First-principles data

1. tetragonal Cu₂CdGeTe₄ in I4̄, -4.5% biaxial strain in the (001) plane: SevenNet-l3i5 (machine-learned potential) volume 28.6 Å³ per atom
2. monoclinic Ca₂RuCu₃O₆ in C2/m, on the lattice of Ca2RuAg3O6: DFT (r2SCAN) DOS within ~0.4 eV of E_F 0.637 states/eV per atom